Simulation summary

NaZnGe in P4/nmm was studied in optB88-vdW, where its cell volume per atom equals 20.1 Å^3/atom.